Simulation summary

r2SCAN+rVV10 gives KPbNpCl6 (space group P-31c) a cell volume V (Z = 2) of 590.2 Å³ and a volume per atom of 32.79 Å³. PET-OMat-S (machine-learned potential) gives MgLaY (space group I4mm) a unit cell volume (Z = 8) of 748.8 Å³.